DFT results

yttrium oxyorthogermanate (P21/c, no. 14), at a temperature of 300 K by r2SCAN => κL 4.3 W/m·K, lattice thermal conductivity κl in the absence of isotopic disorder 4.3 W/m·K, lattice thermal conductivity including grain-boundary scattering (100 nm grains) 3.0 W/m·K, lattice thermal diffusivity 1.8 mm²/s, isochoric heat capacity per unit volume 2.36 MJ/(m³ K), Cv-weighted anharmonic phonon linewidth as % of frequency 2.0
CsLiCrTe3 (P21/m, no. 11) by r2SCAN+rVV10 => spontaneous magnetization 0.17 T, spin polarization ratio at the Fermi level 33 %